Computed values

* HfCl2 (Fm-3m, cubic): r2SCAN meta-GGA unit cell volume (12 atoms) 239.0 Å³, volume per atom 19.92 Å³
* Li2AgP (P63/mmc, hexagonal): GGA-PBEsol volume of the conventional unit cell (8 atoms) 120.8 Å³, volume per atom 15.09 Å³
* La2Bi2O4SeS (Pm, monoclinic): HSE06 hybrid DFT volume of the unit cell (10 atoms) 206.5 Å³
* Al5P3AsSb (R3m, rhombohedral): GGA-PBEsol volume of the unit cell (hexagonal axes) 675.2 Å³, number of formula units Z 3
* GdIn2O4 (R-3m, rhombohedral): r2SCAN meta-GGA unit cell volume (hexagonal axes) 320.9 Å³, number of atoms in the cell 21
* K2TaNbO6 (Fm-3m): MACE-MPA-0 (machine-learned potential) volume of the unit cell 528.8 Å³, number of formula units Z 4
* CuGaO2 (Cmc21, orthorhombic): rev-vdW-DF2 volume of the conventional unit cell (16 atoms) 187.5 Å³
* Pb3O(BO3)F (Pbcm): r²SCAN+rVV10 cell volume (Z = 4) 582.5 Å³
* BiSbSeTe2 (C2/m, monoclinic): r²SCAN+D3(BJ) unit cell volume (Z = 4) 638.9 Å³, volume per atom 31.94 Å³
* Ba2AuN (Cmcm, orthorhombic): GGA-PBEsol cell volume 416.4 Å³, number of formula units Z 4, volume per atom 26.03 Å³
* fluorite-type CoSi2 (Fm-3m, cubic): DFT-LDA unit-cell volume (12 atoms) 147.7 Å³, volume per atom 12.31 Å³
* TaSi4C3Ge2 (P3m1): rVV10 cell volume (10 atoms) 147.1 Å³, volume per atom 14.71 Å³
* TlCdRhCl6 (P312, trigonal): SCAN+rVV10 unit-cell volume (Z = 1) 247.5 Å³
* ZrTaTcOs (F-43m, cubic): r2SCAN meta-GGA volume of the unit cell (16 atoms) 266.4 Å³, volume per atom 16.65 Å³
* rhombohedral Bi: r²SCAN+D3(BJ)-ATM conventional cell volume (hexagonal axes, 6 atoms) 214.6 Å³, volume per atom 35.76 Å³
* Rb2K2AuBr2Cl (P2/m, monoclinic): r2SCAN meta-GGA unit cell volume 302.9 Å³, number of atoms in the cell 8, volume per atom 37.86 Å³
* Ir3Cu2 (R-3m, rhombohedral): r2SCAN meta-GGA cell volume V (hexagonal axes) 200.1 Å³, number of formula units Z 3
* cubic PbHfO3 (Pm-3m): SCAN unit cell volume (5 atoms) 69.16 Å³
* Sc4Hf4Bi3As (I4mm, tetragonal): PET-OMAD-S (machine-learned potential) unit cell volume 537.9 Å³, number of formula units Z 2, volume per atom 22.41 Å³
* InTi2RuO5 (P21/m, monoclinic): r²SCAN+U unit cell volume 943.9 Å³, number of atoms in the cell 72
* Mg7Zr3As4Se6 (R3m, rhombohedral): r²SCAN+rVV10 unit cell volume (hexagonal axes) 1223 Å³, number of formula units Z 3
* MoAsP (Cmc21, orthorhombic): r2SCAN meta-GGA volume of the conventional unit cell (Z = 4) 190.1 Å³
* In2GaAl2Sb5 (I-4m2, tetragonal): GGA-PBEsol volume of the unit cell 624.2 Å³, number of formula units Z 2
* TiCuAl6 (Cmmm): PET-OMAD-S (machine-learned potential) unit cell volume 247.6 Å³, number of atoms in the cell 16